DFT results

Task: estimate the r2SCAN result for NaBeSb (P63/mmc) (absolute temperature 600 K).
Answer: median speed of heat-carrying phonons along the lowest-κ direction 1.7 km s⁻¹ and median lifetime of phonons carrying heat along the worst-conducting direction 4.9 ps

Task: estimate the r2SCAN result for Rb3P6N11 (P4132).
Answer: Bader partial charge averaged over Rb sites 0.86 e, Bader partial charge averaged over P sites 3.63 e and Bader partial charge averaged over N sites -2.22 e